Computed values

* HgBa2 in I4/mmm, no. 139: r2SCAN meta-GGA total spin moment 0.00 μB per formula unit
* Ti2Bi2O7 in Ima2, no. 46: r2SCAN meta-GGA net magnetic moment 0.00 μB per formula unit
* MgSb2Te4 in R-3m: r²SCAN+rVV10 magnetic moment 0.00 μB/formula unit
* Tm6NpO12 in R-3: r2SCAN meta-GGA (remark: 4f moments left out; the magnetic order is undecided) net magnetic moment 1.00 μB per formula unit
* Ge2TeI2 in P-3m1, no. 164: r²SCAN+rVV10 net moment 0.00 μB/formula unit
* MgCu12Bi11GdSr11S36 in Pm, no. 6: r2SCAN meta-GGA (remark: the magnetic order is undecided) M_tot 7.00 μB per formula unit
* Nb2BaO3N in Pmm2, no. 25: r2SCAN meta-GGA total spin moment 0.02 μB per formula unit
* SnBiBa3O4 in P-1, no. 2: r2SCAN meta-GGA magnetic moment per formula unit 0.00 μB
* Sn4As2Se in Cmcm: r²SCAN+rVV10 magnetic moment per formula unit 0.00 μB
* V2Cu in I4/mmm: DFT-LDA total magnetic moment per formula unit 0.00 μB
* RhSc2O2 in I4/mmm, no. 139: r²SCAN+rVV10 total magnetic moment per formula unit 0.49 μB
* Mo3GaO6 in R3, no. 146: r2SCAN meta-GGA net moment 0.00 μB/formula unit
* hexagonal FeTe: r2SCAN meta-GGA (remark: other calculations of this phase find no net moment) net moment per formula unit 2.79 μB
* La5Sn3S in P63/mcm: r2SCAN meta-GGA magnetic moment 0.89 μB/formula unit
* ReWS4 in P-6m2, no. 187: rev-vdW-DF2 net magnetic moment 0.50 μB/formula unit
* CuAu6V in P4/mmm, no. 123: DFT-LDA magnetic moment 0.00 μB per formula unit
* Al4Cu in I4/mmm, no. 139: r2SCAN meta-GGA magnetic moment 0.00 μB per formula unit
* Fe3Rh3Pt2 in R-3m: r2SCAN meta-GGA total spin moment 11.91 μB per formula unit
* MnSi2 in P4/mmm, no. 123: r2SCAN meta-GGA total magnetic moment per formula unit 0.00 μB
* VBiSr2O6 in Cmc2_1, no. 36: r2SCAN meta-GGA M_tot 0.00 μB per formula unit
* TiLi3CsS4 in P-43m, no. 215: HSEsol magnetic moment per formula unit 0.00 μB
* LuCo3B2 in P6/mmm: r²SCAN+D3 (remark: in its own antiferromagnetic order) magnetic moment 0.00 μB/formula unit
* U2ONS2 in P-4m2: r²SCAN+rVV10 net magnetic moment 3.0 μB per formula unit
* GaFeVLi2 in Cmce, no. 64: DFT (PBE) total spin moment 0.00 μB/formula unit
* Cs2TeO4 in Pnma: HSE06+D3 total magnetic moment per formula unit 0.00 μB
* Ni3K4O6 in P1, no. 1: r²SCAN+U net magnetic moment 0.00 μB/formula unit
* TiNp3Li3S8 in R-3m, no. 166: r2SCAN meta-GGA magnetic moment per formula unit 12.0 μB
* Cu2ZrY in Fm-3m, no. 225: AM05 (remark: doubtful) total spin moment per formula unit 0.00 μB
* TiWS2Te2 in P-6m2: rVV10 M_tot 0.21 μB per formula unit
* VWS3Se in P3m1, no. 156: DFT (PBE) (remark: another spin order may be lower) magnetic moment 0.85 μB per formula unit
* MnNiCs2O4 in P2, no. 3: r²SCAN+U (remark: the magnetic order is undecided) total magnetic moment 3.00 μB per formula unit
* Sn2ZnSb2 in I4_1/amd, no. 141: r²SCAN+rVV10 magnetic moment per formula unit 0.00 μB